* α-quartz-type CO$_2$: GGA-PBE volume of the unit cell 66.09 Å³, number of atoms in the cell 9
* hexagonal Nb$_3$CrSe$_6$ in No. 182: GGA-PBEsol volume of the unit cell (20 atoms) 383.5 Å³
* WMoSi2 in P21/m: HSE volume of the unit cell 111.2 Å³, number of formula units Z 2
* orthorhombic TiNb$_6$C$_2$N$_5$ in No. 44: r²SCAN volume of the unit cell (Z = 2) 300.5 Å³
* trigonal W$_2$Zr$_2$S$_3$Se$_5$ in No. 156: vdW-DF-cx volume of the unit cell (12 atoms) 258.2 Å³
* orthorhombic BaSrMgZnN in No. 47: HSE volume of the unit cell 391.0 Å³, number of formula units Z 3
* bcc Pt: rSCAN volume of the unit cell 31.03 Å³, number of atoms in the cell 2, volume per atom 15.51 Å³
* post-perovskite MgGeO$_3$ in No. 63: GGA-PBEsol volume of the unit cell 183.9 Å³, number of formula units Z 4, volume per atom 9.193 Å³